- wurtzite cadmium telluride (P6₃mc): LDA unit cell volume 132.5 Å³, number of atoms in the cell 4